DFT results

crystal	symmetry	system	theory	median mean free path of heat carriers [nm]	median speed of heat-carrying phonons [km/s]	median lifetime of heat-carrying phonons [ps]
LaYO2(O2)	Cm	at 300 K	DFT-r2SCAN	33	3.1	9.9
orthorhombic CsLaCdTe3	Cmcm, #63	300 K	r2SCAN+rVV10	14	1.2	11
orthorhombic LaBiO3	Pnma, #62	300 K	DFT-r2SCAN	11	1.8	7.0
monoclinic NdSBr	P21/c, #14	300 K	r2SCAN+rVV10	11	1.7	7.0
monoclinic KNaSi2O5	P21/c, #14	300 K	DFT-r2SCAN	9.6	2.7	4.1
Ag2Mg3F8	C2/m	at 300 K	DFT-r2SCAN	7.2	2.0	4.2
rhombohedral ScGaO3	R-3, #148	600 K	DFT-r2SCAN	21	4.2	4.1
beta-LaB5O9	-	300 K	DFT-r2SCAN	39	3.1	10
monoclinic ZrTe3	P21/m, #11	600 K	r2SCAN+rVV10	17	1.8	8.5
orthorhombic LaYO3	Ibca, #73	300 K	DFT-r2SCAN	83	2.9	25
triclinic AgCu(SeO4)2	P-1, #2	300 K	DFT-r2SCAN	15	2.3	6.5
monoclinic CuMg(SeO3)2	C2/m, #12	600 K	DFT-r2SCAN	15	2.6	5.1
tetragonal CuAlGeSe4	I-4, #82	600 K	DFT-r2SCAN	56	2.3	22
GeIrTe	P21/c	at 600 K	DFT-r2SCAN	46	2.5	17
orthorhombic BaGdCuTe3	Cmcm, #63	300 K	r2SCAN+rVV10	18	1.5	11
Zn3GaAlSe6	R3	at 300 K	DFT-r2SCAN	140	2.1	62